r2SCAN predicts that Fe5Ir (Cmmm) has a volume of the conventional unit cell of 148.3 Å³, a number of atoms in the cell of 12 and a volume per atom of 12.36 Å³.

r2SCAN gives Li10Ni9Ta4O24 (P1) a volume of the conventional unit cell (Z = 1) of 432.9 Å³ and a volume per atom of 9.210 Å³.